Computed values

At the r2SCAN level, Cu2In2Hf3Se8 (space group C2/m) shows a conduction-band effective mass along b of 0.27 mₑ, an out-of-plane (⊥ ab) electron effective mass m* of 1.4 mₑ and an electron effective mass along [100] of 3.4 mₑ.
According to r²SCAN+U, TlSn2MoF8 (space group P-1) has an electron effective mass along a direction 20° from [11−1] of 0.39 mₑ, an electron effective mass along a direction 26° from [1−11] of 0.73 mₑ and an electron effective mass along a direction 11° from [011] of 2.0 mₑ.
At the r²SCAN+U level, BaTm2CoO5 (space group Pnma) shows an electron m* (∥ c) of 5.8 mₑ, an electron effective mass along [100] of 6.3 mₑ and a conduction-band effective mass along b of 7.4 mₑ.
At the r2SCAN level, Cs2K2OsO4 (space group C2/m) shows a conduction-band effective mass along b of 2.1 mₑ, an effective mass of electrons at an angle of 18° to the normal of the ab plane of 3.3 mₑ and an effective mass of electrons at an angle of 18° to the crystallographic a axis of 25 mₑ.
According to r²SCAN+rVV10, CaEuBr4 (space group P2/m) has a conduction-band effective mass along b of 0.58 mₑ, an electron m* (∥ c) of 0.73 mₑ and an electron effective mass along [100] of 1.7 mₑ.
At the r²SCAN+rVV10 level, C10H9ClN2O6 (space group P-1) shows an electron effective mass along a direction 23° from [1−10] of 12 mₑ, an electron effective mass along a direction 22° from [110] of 27 mₑ and an effective mass of electrons at an angle of 9° to the normal of the ab plane of 47 mₑ.
At the r²SCAN+rVV10 level, Rb5AuSb2 (space group R-3m) shows an effective mass of electrons in the (001) plane of 0.24 mₑ and an electron m* (∥ c) of 0.21 mₑ.
According to r²SCAN+U+rVV10, K3V2Cl7 (space group I4/mmm) has an effective mass of electrons in the (001) plane of 0.95 mₑ.
According to r²SCAN+rVV10, AgIBr4 (space group C2/c) has an effective electron mass at 8° to the a* axis of 0.70 mₑ, an electron m* at 8° relative to the c axis of 0.96 mₑ and a conduction-band effective mass along b of 11 mₑ.
According to r2SCAN, EuLu2F8 (space group C2/m) has an out-of-plane (⊥ ab) electron effective mass m* of 0.56 mₑ, an electron effective mass along [100] of 0.61 mₑ and a conduction-band effective mass along b of 0.62 mₑ.
According to r2SCAN, Li4MgReO6 (space group C2) has an effective mass of electrons at an angle of 6° to the crystallographic a axis of 2.3 mₑ, an effective mass of electrons at an angle of 6° to the normal of the ab plane of 7.2 mₑ and a conduction-band effective mass along b of 22 mₑ.
At the r²SCAN+U level, SrCoRhO6 (space group P1) shows an effective mass of electrons at an angle of 5° to the crystallographic a axis of 10 mₑ and an electron effective mass along a direction 17° from [1−1−1] of 36 mₑ.
At the r²SCAN+rVV10 level, RbGeP (space group Cm) shows an effective mass of electrons at an angle of 12° to the normal of the ab plane of 0.39 mₑ, an effective mass of electrons at an angle of 12° to the crystallographic a axis of 0.57 mₑ and a conduction-band effective mass along b of 0.76 mₑ.
At the r²SCAN+rVV10 level, C4H6LiN3O6 (space group P-1) shows an electron effective mass at 11° from the b axis of 1.4 mₑ, an effective mass of electrons at an angle of 9° to the crystallographic a axis of 7.0 mₑ and an effective mass of electrons at an angle of 4° to the normal of the ab plane of 25 mₑ.
According to r2SCAN, La3CmO7 (space group Cmcm) has an electron effective mass along [100] of 3.5 mₑ, a conduction-band effective mass along b of 4.9 mₑ and an electron m* (∥ c) of 5.8 mₑ.
At the r²SCAN+rVV10 level, zirconyl fluoride (space group Pca21) shows an electron m* (∥ c) of 1.8 mₑ, an electron effective mass along [100] of 8.0 mₑ and a conduction-band effective mass along b of 18 mₑ.